Simulation summary

CdAlSbTe (No. 160) / DFT-HSE06 / computed direct gap Eg^dir 1.68 eV
Ca2La8Cr5Ti5O30 (P-1) / DFT-HSE06 / computed direct gap Eg^dir 1.45 eV
Li2Ni(PO4)2 (No. 8) / DFT-HSE06 / computed direct gap Eg^dir 0.83 eV
C3H3MnNaO6 (No. 198) / r2SCAN+U+rVV10 / computed direct gap Eg^dir 3.83 eV
KNaWCl6 (potassium sodium tungsten chloride) (No. 163) / DFT-HSE06 / computed direct gap Eg^dir 1.42 eV
SrTcH9 (strontium technetium hydride) (No. 194) / DFT-r2SCAN / computed direct gap Eg^dir 3.63 eV
MgB2S4 (No. 14) / DFT-HSE06 / computed direct gap Eg^dir 4.05 eV / computed band gap including spin-orbit coupling 4.03 eV
BiGeSbO6 (P-31c) / DFT-HSE06 / computed direct gap Eg^dir 4.23 eV / computed band gap including spin-orbit coupling 3.21 eV / mass per unit volume 7.26 g/cm^3 / decomposition energy (negative if stable) -9 meV atom⁻¹
Cs3Rb(SeO3)2 (No. 164) / DFT-HSE06 / computed direct gap Eg^dir 5.64 eV / computed band gap including spin-orbit coupling 5.54 eV
C6H16In2N2Se5 (C2/c) / r2SCAN+rVV10 / computed direct gap Eg^dir 2.12 eV
CaNpVO6 (calcium neptunium vanadium oxide) (No. 15) / DFT-HSE06 / computed direct gap Eg^dir 3.48 eV